Simulation summary

r2SCAN+U gives K3FeAs2O6 in P-3m1 a largest atomic moment of 4.04 μB, a magnetisation of 0.00 T and a lead of parallel spins over the best other order of -3 meV per magnetic atom.